{"compound": "KMnTe2", "space_group": "I-4m2, #119", "method": "r2SCAN+rVV10", "absorptive part of the interband relative permittivity at 3 eV": 2.7, "absorptive part of the interband relative permittivity at 5 eV": 6.3}
{"compound": "ScMgIn2", "space_group": "P4/mmm, #123", "method": "DFT-r2SCAN", "absorptive part of the interband relative permittivity at 0.5 eV": 24, "absorptive part of the interband relative permittivity at 0.75 eV": 21, "absorptive part of the interband relative permittivity at 1 eV": 20, "absorptive part of the interband relative permittivity at 1.25 eV": 20, "absorptive part of the interband relative permittivity at 1.5 eV": 34, "absorptive part of the interband relative permittivity at 2 eV": 29}
{"compound": "Ca3Ni6IrB2", "space_group": "R-3m", "method": "DFT-r2SCAN", "absorptive part of the interband relative permittivity at 3 eV": 9.5, "absorptive part of the interband relative permittivity at 5 eV": 8.1}
{"compound": "Cu7S4", "space_group": "Pnma, #62", "method": "DFT-r2SCAN", "absorptive part of the interband relative permittivity at 0.5 eV": 13, "absorptive part of the interband relative permittivity at 0.75 eV": 6.1, "absorptive part of the interband relative permittivity at 1 eV": 4.2, "absorptive part of the interband relative permittivity at 1.25 eV": 3.2, "absorptive part of the interband relative permittivity at 1.5 eV": 1.6, "absorptive part of the interband relative permittivity at 2 eV": 2.0}
{"compound": "CaMg8Ga4", "space_group": "I4/mmm", "method": "DFT-r2SCAN", "absorptive part of the interband relative permittivity at 3 eV": 9.0, "absorptive part of the interband relative permittivity at 5 eV": 2.2}
{"compound": "SrRhPtGe2", "space_group": "P4/nmm, #129", "method": "DFT-r2SCAN", "absorptive part of the interband relative permittivity at 3 eV": 8.3, "absorptive part of the interband relative permittivity at 5 eV": 5.2}
{"compound": "Nb10Ge6P", "space_group": "P-31m", "method": "DFT-r2SCAN", "absorptive part of the interband relative permittivity at 3 eV": 16, "absorptive part of the interband relative permittivity at 5 eV": 14}
{"compound": "SnTe2", "space_group": "P63mc", "method": "r2SCAN+rVV10", "absorptive part of the interband relative permittivity at 0.5 eV": 14, "absorptive part of the interband relative permittivity at 0.75 eV": 23, "absorptive part of the interband relative permittivity at 1 eV": 24, "absorptive part of the interband relative permittivity at 1.25 eV": 30, "absorptive part of the interband relative permittivity at 1.5 eV": 25, "absorptive part of the interband relative permittivity at 2 eV": 10}
{"compound": "Mg3Pd3AgZn2", "space_group": "P-62m, #189", "method": "DFT-r2SCAN", "absorptive part of the interband relative permittivity at 0.5 eV": 54, "absorptive part of the interband relative permittivity at 0.75 eV": 65, "absorptive part of the interband relative permittivity at 1 eV": 35, "absorptive part of the interband relative permittivity at 1.25 eV": 18, "absorptive part of the interband relative permittivity at 1.5 eV": 14, "absorptive part of the interband relative permittivity at 2 eV": 15}
{"compound": "Y2NiGa10", "space_group": "I4/mmm, #139", "method": "DFT-r2SCAN", "absorptive part of the interband relative permittivity at 3 eV": 20, "absorptive part of the interband relative permittivity at 5 eV": 7.0}
{"compound": "SrTaTeO6", "space_group": "P-31c, #163", "method": "DFT-r2SCAN", "absorptive part of the interband relative permittivity at 0.5 eV": 0.00, "absorptive part of the interband relative permittivity at 0.75 eV": 0.00, "absorptive part of the interband relative permittivity at 1 eV": 0.00, "absorptive part of the interband relative permittivity at 1.25 eV": 0.00, "absorptive part of the interband relative permittivity at 1.5 eV": 0.00, "absorptive part of the interband relative permittivity at 2 eV": 0.00}
{"compound": "CuInSe2", "space_group": "P-4m2", "method": "r2SCAN+rVV10", "absorptive part of the interband relative permittivity at 3 eV": 4.0, "absorptive part of the interband relative permittivity at 5 eV": 7.9}